Calculated properties

1. B1 BaSe: derived from the RPA on the volume (on r2SCAN's orbitals) density (RPA) 4.987 g/cm3 [observed: density 5.02 g/cm³ (cubic, 298 K)]
2. La3InO6 (space group No. 146): derived from the RPA on the volume (on r2SCAN's orbitals) density (RPA) 6.47 g/cm3